Crystal & Symmetry & Functional & Result \\
\hline
BiF3 & Pnma & r²SCAN & mean on site force constant (Bi) 186 N/m; mean on site force constant (F) 74 N/m \\
ordered Sr$_3$SbAs$_{0.5}$P$_{0.5}$ & P2$_1$/c, #14 & r2SCAN+rVV10 & mean on site force constant (Sr) 65 N/m; mean on site force constant (Sb) 58 N/m; mean on site force constant (As) 95 N/m; mean on site force constant (P) 96 N/m \\
SrBi2O6 & P-31m & r²SCAN & mean on site force constant (Sr) 87 N/m; mean on site force constant (Bi) 463 N/m; mean on site force constant (O) 174 N/m \\
D019 MoCo$_3$ & - & r²SCAN & mean on site force constant (Mo) 204 N/m; mean on site force constant (Co) 175 N/m \\
F7 In1 Na2 Ni1 & Pnma, #62 & r2SCAN+U & mean on site force constant (Na) 49 N/m; mean on site force constant (Ni) 263 N/m; mean on site force constant (In) 320 N/m; mean on site force constant (F) 113 N/m \\
Cd(CH4N2S)2(SCN)2·2H2O & P-1 & r2SCAN+rVV10 & mean on site force constant (Cd) 86 N/m; mean on site force constant (C) 775 N/m; mean on site force constant (O) 533 N/m; mean on site force constant (N) 787 N/m; mean on site force constant (H) 265 N/m; mean on site force constant (S) 216 N/m \\
aurivilliusite (Hg$_2$OI) & - & r2SCAN+rVV10 & mean on site force constant (Hg) 134 N/m; mean on site force constant (O) 154 N/m; mean on site force constant (I) 37 N/m \\
Na4 S4 Sn1 & P-42$_1$c, #114 & r²SCAN & mean on site force constant (Na) 34 N/m; mean on site force constant (Sn) 246 N/m; mean on site force constant (S) 101 N/m \\